DFT results

compound & symmetry & method & remark & result \\
\hline
ThRhSn & P$\bar{6}$2m, no. 189 & r2SCAN & - & unit cell volume 203.1 Å³; number of formula units Z 3 \\
Ti$_2$Nb$_3$S$_2$ & I4/mmm, no. 139 & r2SCAN & - & cell volume V 241.4 Å³; number of formula units Z 2 \\
BaMnCrO6 & P-3m1 & r2SCAN+U & - & cell volume V 1096 Å³; number of atoms in the cell 72 \\
BaGa$_2$Sn$_3$ & P6/mmm, no. 191 & r2SCAN+SOC & - & unit cell volume 169.4 Å³; number of formula units Z 1 \\
TiWAs$_4$ & C2/m, no. 12 & r2SCAN & - & unit cell volume 414.0 Å³; number of formula units Z 4 \\
Fr$_2$ZnCdAs$_2$ & P$\bar{6}$m2, no. 187 & PBEsol & - & cell volume 198.0 Å³; number of atoms in the cell 6 \\
C$_6$H$_8$O$_4$ & P1, no. 1 & r2SCAN+D3(BJ) & doubtful & cell volume 155.8 Å³; number of formula units Z 1 \\
antiperovskite La$_3$InN & Pm$\bar{3}$m, no. 221 & rev-vdW-DF2 & - & unit-cell volume 136.5 Å³; number of formula units Z 1 \\
beta-quartz germanium dioxide & P6$_2$22, no. 180 & PBEsol & - & unit cell volume 150.5 Å³; number of formula units Z 3 \\
MgZn$_2$S$_3$ & Cmc2$_1$, no. 36 & r2SCAN & - & cell volume V (24 atoms) 494.4 Å³ \\
InBNAs & P$\bar{6}$m2, no. 187 & PBE+D4 & - & unit cell volume (4 atoms) 71.68 Å³; volume per atom 17.92 Å³ \\
MgSc$_2$Br$_6$ & C2/m, no. 12 & r2SCAN+D3(BJ) & - & unit cell volume (Z = 2) 475.6 Å³ \\
TiGa$_2$Al$_3$ & P$\bar{4}$m2, no. 115 & PET-OMAD-S (machine-learned potential) & - & unit-cell volume (Z = 1) 98.39 Å³ \\
La$_3$RuBi & P6$_3$/mmc, no. 194 & r2SCAN+rVV10 & - & volume of the conventional unit cell (10 atoms) 298.2 Å³ \\
Sc2Hf3N6 & R-3m & r2SCAN+rVV10 & - & unit cell volume (hexagonal axes, 33 atoms) 376.9 Å³ \\
ScHfGa2 & P4/mmm & r2SCAN & - & cell volume V (4 atoms) 73.12 Å³; volume per atom 18.28 Å³ \\
NbMo$_3$Pd$_8$ & C2/m, no. 12 & PBEsol & - & volume of the conventional unit cell 352.9 Å³; number of atoms in the cell 24 \\
AgSnInSe$_3$ & Cmcm, no. 63 & PBEsol & - & cell volume (Z = 4) 579.1 Å³ \\
Ca$_2$Pd$_4$SiGeBi$_2$ & Amm2, no. 38 & PBEsol & - & cell volume V 420.4 Å³; number of formula units Z 2; volume per atom 21.02 Å³ \\
ThTe2 & Pnma & PBEsol & - & unit cell volume 363.7 Å³; number of formula units Z 4 \\
Y$_8$Si$_6$H$_7$Br$_8$F$_{21}$ & P1, no. 1 & r2SCAN & - & volume of the conventional unit cell (Z = 1) 881.5 Å³; volume per atom 17.63 Å³ \\
Cu$_2$Al$_2$SeTe$_3$ & C2, no. 5 & PBEsol & - & unit cell volume 405.6 Å³; number of formula units Z 2; volume per atom 25.35 Å³ \\
HfSiTe & P4/nmm & r2SCAN+rVV10 & - & conventional cell volume (Z = 2) 132.9 Å³ \\
InSbSeTe$_2$ & C2/m, no. 12 & HSE06+D3(BJ) & - & unit-cell volume 565.3 Å³; number of atoms in the cell 20 \\
ZrFe$_2$In$_5$ & I4/mmm, no. 139 & PET-OMat-S (machine-learned potential) & - & cell volume (16 atoms) 315.2 Å³ \\
Li$_2$CdSiSe$_4$ & I$\bar{4}$, no. 82 & rev-vdW-DF2 & - & volume of the conventional unit cell 394.4 Å³; number of atoms in the cell 16 \\
TiNi$_6$Pb & P4/mmm, no. 123 & WC & - & cell volume (Z = 1) 98.75 Å³; volume per atom 12.34 Å³ \\
FeSi-type cobalt monosilicide & - & r2SCAN+D4 & - & unit cell volume 83.44 Å³; number of formula units Z 4; volume per atom 10.43 Å³ \\
1T-tantalum ditelluride & P$\bar{3}$m1, no. 164 & rVV10 & - & unit cell volume 84.46 Å³; number of atoms in the cell 3; volume per atom 28.15 Å³ \\
Cu6ZnGa & P-6m2 & r2SCAN & - & volume of the conventional unit cell 95.98 Å³; number of formula units Z 1; volume per atom 12.00 Å³ \\
TiMnCu$_4$Ga$_2$ & P4/mmm, no. 123 & r2SCAN & - & volume of the unit cell (Z = 1) 105.1 Å³ \\
LaCrSnO6 & P-31c & r2SCAN+U & - & volume of the unit cell 239.9 Å³; number of formula units Z 2 \\